{"formula": "orthorhombic S8Ti3Zr", "sg": "Cmmm, #65", "xc": "GFN1-xTB (tight binding)", "remark": "doubtful: it relaxed to a cell whose proportions differ from the given one's by over 8%", "unit cell volume [Å³]": 460.8, "number of atoms in the cell": 24}
{"formula": "tetragonal GeLiO8TaW", "sg": "P-42_1m, #113", "xc": "DFT-r2SCAN", "cell volume V [Å³]": 258.7, "number of formula units Z": 2}
{"formula": "rhombohedral Nb2Ni6Ta5", "sg": "R-3m, #166", "xc": "DFT-r2SCAN", "unit cell volume (hexagonal axes, Z = 3) [Å³]": 556.1}
{"formula": "monoclinic HfSSe", "sg": "P2_1/m, #11", "xc": "PBE+D3(BJ)", "conventional cell volume [Å³]": 138.2, "number of atoms in the cell": 6, "volume per atom [Å³]": 23.03}
{"formula": "tetragonal NiSi2 (nickel disilicide)", "sg": "P4/mmm, #123", "xc": "PET-OMat-S (machine-learned potential)", "unit-cell volume (Z = 1) [Å³]": 39.36, "volume per atom [Å³]": 13.12}
{"formula": "MgCd5Te6", "sg": "C222", "xc": "r²SCAN+D3(BJ)", "unit-cell volume (24 atoms) [Å³]": 824.8, "volume per atom [Å³]": 34.37}
{"formula": "bct tin", "sg": "I4/mmm, #139", "xc": "r²SCAN+rVV10", "unit-cell volume [Å³]": 52.81, "number of atoms in the cell": 2}
{"formula": "monoclinic F7NbSc", "sg": "P2_1, #4", "xc": "HSE06+D3", "volume of the conventional unit cell (18 atoms) [Å³]": 226.1}
{"formula": "cubic Laves phase Mo2Zr", "xc": "DFT-PBEsol", "conventional cell volume [Å³]": 428.1, "number of formula units Z": 8}
{"formula": "KIBr2Cl2", "sg": "Ima2", "xc": "r²SCAN+rVV10", "unit cell volume (24 atoms) [Å³]": 797.0}
{"formula": "trigonal AlIn2N2P", "sg": "P3m1, #156", "xc": "r²SCAN-L", "unit-cell volume (6 atoms) [Å³]": 100.0}
{"formula": "trigonal AgF6HfK", "sg": "P312, #149", "xc": "DFT (LDA)", "volume of the unit cell [Å³]": 147.2, "number of atoms in the cell": 9, "volume per atom [Å³]": 16.35}
{"formula": "orthorhombic Cs5O8Sc4", "sg": "Cmmm, #65", "xc": "r²SCAN+rVV10", "unit cell volume [Å³]": 878.9, "number of atoms in the cell": 34}
{"formula": "monoclinic Li2Pb2S3", "sg": "C2/m, #12", "xc": "DFT-PBEsol", "unit cell volume (14 atoms) [Å³]": 310.4}
{"formula": "cubic AlBiO6Pb2", "sg": "Fm-3m, #225", "xc": "DFT-PBEsol", "volume of the unit cell [Å³]": 509.8, "number of atoms in the cell": 40, "volume per atom [Å³]": 12.74}
{"formula": "cubic CdCu4Zr", "sg": "F-43m, #216", "xc": "MS-PBEl", "volume of the conventional unit cell [Å³]": 342.4, "number of formula units Z": 4}
{"formula": "monoclinic BiInSe2", "sg": "C2/m, #12", "xc": "r²SCAN+rVV10", "volume of the unit cell [Å³]": 482.2, "number of atoms in the cell": 16}
{"formula": "monoclinic NaO3 (sodium ozonide)", "sg": "P2_1, #4", "xc": "MACE-MPA-0 (machine-learned potential)", "unit cell volume (Z = 2) [Å³]": 119.6}
{"formula": "orthorhombic HfS8TiV2", "sg": "Cmm2, #35", "xc": "AM05", "remark": "doubtful", "cell volume V (24 atoms) [Å³]": 449.0}
{"formula": "B2 AgMg", "sg": "Pm-3m, #221", "xc": "DFT-PBEsol", "cell volume V [Å³]": 35.36, "number of formula units Z": 1}
{"formula": "Ge(PO4)F", "sg": "Pnma", "xc": "DFT-r2SCAN", "unit cell volume (28 atoms) [Å³]": 306.6}
{"formula": "tetragonal lead(II) oxide", "xc": "vdW-DF2", "cell volume [Å³]": 96.61, "number of atoms in the cell": 4}
{"formula": "triclinic Ba12NiO28Ru3", "sg": "P1, #1", "xc": "DFT-r2SCAN", "cell volume (Z = 1) [Å³]": 693.0}
{"formula": "orthorhombic At2Pb", "sg": "Cmc2_1, #36", "xc": "BEEF-vdW", "conventional cell volume [Å³]": 616.6, "number of formula units Z": 4}
{"formula": "EuSi2", "sg": "I4/mmm", "xc": "HSE12s", "cell volume V [Å³]": 163.2, "number of formula units Z": 2}
{"formula": "orthorhombic Ga3MgNi2", "sg": "Cmcm, #63", "xc": "DFT-r2SCAN", "unit cell volume [Å³]": 356.9, "number of atoms in the cell": 24}
{"formula": "orthorhombic C2Lu2Re", "sg": "Pnma, #62", "xc": "DFT-r2SCAN", "unit-cell volume (20 atoms) [Å³]": 307.2}
{"formula": "orthorhombic Nb2P3", "sg": "Cmcm, #63", "xc": "DFT-r2SCAN", "unit cell volume [Å³]": 322.2, "number of atoms in the cell": 20}
{"formula": "Cs2RbKCl2F2", "sg": "P2/m", "xc": "optPBE-vdW", "volume of the conventional unit cell [Å³]": 263.5, "number of formula units Z": 1, "volume per atom [Å³]": 32.94}
{"formula": "trigonal Al3Ba2InO8", "sg": "P3, #143", "xc": "MACE-MPA-0 (machine-learned potential)", "volume of the conventional unit cell [Å³]": 231.5, "number of atoms in the cell": 14, "volume per atom [Å³]": 16.54}
{"formula": "rhombohedral LuSSbY", "sg": "R3m, #160", "xc": "rev-vdW-DF2", "cell volume (hexagonal axes) [Å³]": 288.7, "number of formula units Z": 3, "volume per atom [Å³]": 24.06}
{"formula": "L21 Ag2InSc", "xc": "r²SCAN+rVV10", "unit cell volume (Z = 4) [Å³]": 301.4}